Calculated properties

r2SCAN run on CaAu3In2 [P6/mmm] finished: E above hull = 154 meV/atom, E_coh = 3.27 eV/atom, total DOS at the Fermi energy = 0.33 per eV per atom, band-structure Sommerfeld coefficient γ_band = 4.62 mJ/(mol K²), ρ_calc = 10.64 g/cc, heat of formation with spin-orbit effects included = -0.420 eV/atom
r2SCAN run on Pb3(IO3)2Cl4 [C2/c] finished: phonon entropy S_ph(50 K) = 96 J/(mol K), phonon entropy S_ph(100 K) = 222 J/(mol K), phonon entropy S_ph(200 K) = 405 J/(mol K), phonon entropy S_ph(298 K) = 530 J/(mol K), phonon entropy S_ph(600 K) = 770 J/(mol K), phonon entropy S_ph(1000 K) = 956 J/(mol K)
r2SCAN run on Mn3Ni2 [P4/mmm] finished: E above hull = 0.0 meV/atom, E_coh = 4.03 eV/atom, total DOS at the Fermi energy = 0.39 per eV per atom, band-structure Sommerfeld coefficient γ_band = 4.60 mJ/(mol K²), ρ_calc = 7.28 g/cc
r2SCAN run on Co2Zn11 [I-43m] finished: E above hull = 0.0 meV/atom, E_coh = 2.04 eV/atom, total DOS at the Fermi energy = 0.26 per eV per atom, band-structure Sommerfeld coefficient γ_band = 7.9 mJ/(mol K²), ρ_calc = 8.06 g/cc
r2SCAN run on Ta2NbIr3 [Imma] finished: E above hull = 0.0 meV/atom, E_coh = 7.93 eV/atom, total DOS at the Fermi energy = 0.67 per eV per atom, band-structure Sommerfeld coefficient γ_band = 9.42 mJ/(mol K²), ρ_calc = 17.92 g/cc, heat of formation with spin-orbit effects included = -0.646 eV/atom
PBEsol+DMFT run on Hf2MnFeIr2Al2 [P-4m2] finished: electronic specific heat coefficient C_el/T = 42.928 mJ/(mol K²)
r2SCAN+rVV10 run on La4PdTe3 [Cmmm] finished: E above hull = 50 meV/atom, E_coh = 5.15 eV/atom, total DOS at the Fermi energy = 0.64 per eV per atom, band-structure Sommerfeld coefficient γ_band = 12.16 mJ/(mol K²), ρ_calc = 6.67 g/cc, heat of formation with spin-orbit effects included = -1.532 eV/atom
PBEsol+DMFT run on Ti3N2O [C2/m], on the lattice of Ti3C2O finished: electronic specific heat coefficient C_el/T = 9.552 mJ/(mol K²)
PBEsol+DMFT run on TiSe [Pnma] finished: electronic specific heat coefficient C_el/T = 3.198 mJ/(mol K²)
r2SCAN run on Cu6InGa [Pmm2] finished: E above hull = 28 meV/atom, E_coh = 3.62 eV/atom, total DOS at the Fermi energy = 0.31 per eV per atom, band-structure Sommerfeld coefficient γ_band = 5.76 mJ/(mol K²), ρ_calc = 9.04 g/cc
r2SCAN run on Ba2Ag3GaSn4 [P-4m2] finished: E above hull = 8 meV/atom, E_coh = 3.29 eV/atom, total DOS at the Fermi energy = 0.37 per eV per atom, band-structure Sommerfeld coefficient γ_band = 8.7 mJ/(mol K²), ρ_calc = 7.10 g/cc, heat of formation with spin-orbit effects included = -0.437 eV/atom
r2SCAN run on HfZr2Fe9 [R-3m] finished: E above hull = 39 meV/atom, E_coh = 5.11 eV/atom, total DOS at the Fermi energy = 0.40 per eV per atom, band-structure Sommerfeld coefficient γ_band = 11.4 mJ/(mol K²), ρ_calc = 8.44 g/cc, heat of formation with spin-orbit effects included = -0.132 eV/atom
r2SCAN run on Sc4Pd2CuAl [R-3m] finished: E above hull = 26 meV/atom, E_coh = 4.61 eV/atom, total DOS at the Fermi energy = 0.55 per eV per atom, band-structure Sommerfeld coefficient γ_band = 10.32 mJ/(mol K²), ρ_calc = 5.54 g/cc
r2SCAN run on ZrMn4Ni15 [P4/mmm] finished: E above hull = 22 meV/atom, E_coh = 4.65 eV/atom, total DOS at the Fermi energy = 0.40 per eV per atom, band-structure Sommerfeld coefficient γ_band = 19.0 mJ/(mol K²), ρ_calc = 8.58 g/cc
r2SCAN run on Sc3CuN [Pm-3m] finished: E above hull = 80 meV/atom, E_coh = 5.07 eV/atom, total DOS at the Fermi energy = 0.67 per eV per atom, band-structure Sommerfeld coefficient γ_band = 7.90 mJ/(mol K²), ρ_calc = 4.24 g/cc
r2SCAN run on TiCu6Al6 [Immm] finished: E above hull = 0.0 meV/atom, E_coh = 4.13 eV/atom, total DOS at the Fermi energy = 0.24 per eV per atom, band-structure Sommerfeld coefficient γ_band = 7.4 mJ/(mol K²), ρ_calc = 5.58 g/cc
PBEsol+DMFT run on V2FePd5 [P-4m2], on the lattice of V2FeCu5 finished: electronic specific heat coefficient C_el/T = 14.384 mJ/(mol K²)
PBEsol+DMFT run on Ni9GeSb2 [P4/mmm] finished: electronic specific heat coefficient C_el/T = 25.61 mJ/(mol K²)
PBEsol+DMFT run on RhAl8(110) surface [I4/mmm], 11.9 Å film finished: electronic specific heat coefficient C_el/T = 11.457 mJ/(mol K²)
PBEsol+DMFT run on IrRhGe4 [P4/mmm] finished: electronic specific heat coefficient C_el/T = 5.832 mJ/(mol K²)
r2SCAN run on Y3ScZn4 [R-3m] finished: E above hull = 15 meV/atom, E_coh = 3.16 eV/atom, total DOS at the Fermi energy = 0.89 per eV per atom, band-structure Sommerfeld coefficient γ_band = 16.72 mJ/(mol K²), ρ_calc = 5.49 g/cc
PBEsol+DMFT run on Cu2S3 [R-3m] finished: electronic specific heat coefficient C_el/T = 7.265 mJ/(mol K²)
r2SCAN run on SrPt4Si12 [Im-3] finished: E above hull = 77 meV/atom, E_coh = 5.12 eV/atom, total DOS at the Fermi energy = 0.52 per eV per atom, band-structure Sommerfeld coefficient γ_band = 21.1 mJ/(mol K²), ρ_calc = 6.77 g/cc, heat of formation with spin-orbit effects included = -0.387 eV/atom
r2SCAN run on La2FeCo3Si4 [P-4m2] finished: E above hull = 18 meV/atom, E_coh = 5.14 eV/atom, total DOS at the Fermi energy = 0.55 per eV per atom, band-structure Sommerfeld coefficient γ_band = 13.0 mJ/(mol K²), ρ_calc = 6.30 g/cc